{"compound": "Sr4ZrPb3O12", "space_group": "P-1", "method": "SevenNet-0 (machine-learned potential)", "bulk modulus B [GPa]": 111}
{"compound": "amorphous Si29Ga8Te63", "method": "r2SCAN+rVV10", "remark": "a learned potential made the glass; this method failed its lab check; its conductivities tend to be low", "κAF(100 K) [W/mK]": 0.109, "κAF(150 K) [W/mK]": 0.115, "κAF(200 K) [W/mK]": 0.118, "κAF(250 K) [W/mK]": 0.119, "κAF(400 K) [W/mK]": 0.121, "κAF(500 K) [W/mK]": 0.122}